Simulation summary

| formula | space group | system | theory | remark | result |
|---|---|---|---|---|---|
| BaPt2Al5 | Immm | - | r2SCAN meta-GGA | - | superconducting pairing gap 0.31 meV; spread in the pairing gap Δ 100 %; London penetration length 53 nm; coherence length ξ 330 nm; Sommerfeld constant γ including the electron-phonon factor (1 + λ) 8.7 mJ/(K² mol of formula units); density of states at the Fermi level for both spins 0.28 per eV per atom |
| ScNiIn5 | P4/mmm | - | r2SCAN meta-GGA | - | DOS(E_F) 0.44 per eV per atom |
| RbCeP2S6 | P21/c, #14 | - | r2SCAN+rVV10 | - | formation energy -1.2 eV/atom |
| VS2 | R-3m, #166 | under biaxial strain of +1.6% in the (0001) plane | rVV10 | - | V/N 18 Å³/atom |
| VTe4 | P4/nbm | - | r2SCAN+rVV10 | - | logarithmic volume derivative of the magnetic moment 0.72; inverse volume compressibility 27.3 GPa |
| Sc4Ni3C5 | C2/m, #12 | - | r2SCAN meta-GGA | - | average Sc Bader charge 1.67 e; average Ni Bader charge -0.22 e; average C Bader charge -1.20 e |
| Zr(10-10) (P63/mmc) on Ti3Se4(10-10) (P63/m) | - | - | r2SCAN+rVV10 | - | work per unit area to separate the interface into two free surfaces 2.34 J/m²; shortest nearest-neighbor distance across the interface 2.65 Å; Φ(Zr) − Φ(Ti3Se4) -0.542 eV |
| Hf4ZrC5 | I4/m | - | r2SCAN meta-GGA | - | average Bader volume of Hf 11.2 Å³; average Bader volume of Zr 11.2 Å³; average Bader volume of C 14.0 Å³ |
| Rb3AlF7 | P4/mbm, #127 | - | r2SCAN meta-GGA | - | DOS(E_F) 0.96 per eV per atom |
| delafossite PdCoO2 | - | - | PBEsol+DMFT | - | maximum PM-phase persistent d-shell moment 0.089 μ_B; largest equal-time local magnetic moment of any d shell 1.030 μ_B |
| GdAl(111) slab | Pbcm, #57 | - | r2SCAN meta-GGA | - | work function φ 3.0 eV |
| La3BeInS7 | P63, #173 | absolute temperature 600 K | r2SCAN meta-GGA | - | cutoff frequency for 50% of the phonon heat transport in 100 nm grains 37 cm-1; cutoff frequency for 90% of the phonon heat transport in 100 nm grains 128 cm-1 |
| Cu2CdSnTe4 | I-42m, #121 | - | r2SCAN + spin-orbit coupling | The undoped crystal's own electrons and holes change the coefficient by 10 μV/K or more up to 10¹⁹ per cm³ at 300 K, up to 10²⁰ at 600 K and up to 10²⁰ at 900 K, and the second set's often at heavier doping and lower temperature too. Those values, of which some even have their sign reversed, hang on the gap, and on giving electrons and holes the same relaxation time. r2SCAN usually makes a gap too narrow. HSE06 gives these bands a gap of 0.51 eV | undoped electrical conductivity over relaxation time at room temperature 0.49 ×10¹⁸ per Ω m s; undoped electrical conductivity over relaxation time at 600 K 2.1 ×10¹⁸ per Ω m s; undoped electrical conductivity over relaxation time at 900 K 4.5 ×10¹⁸ per Ω m s |
| CaGd2Po4 | P2/m, #10 | - | r2SCAN+rVV10 | - | V/N 37 Å³/atom |
| TaRh | Cmcm | - | DFT (PBEsol) | without LO-TO splitting | maximum zone-center phonon frequency (no LO-TO splitting) 227 cm-1 |
| ordered MgSn0.5Ge0.5N2 | Pmn21, #31 | Pd_i defect | r2SCAN, against HSE06's band edges | - | E_C − E_D 1.10 eV; deepest defect level measured from the nearest band edge 1.10 eV |